DFT results

Zn2(HPO3)2·5H2O (P-1) | r2SCAN | elastic constant (C45): 2.6 GPa | elastic constant (C46): 0.1 GPa | elastic constant (C56): 0.4 GPa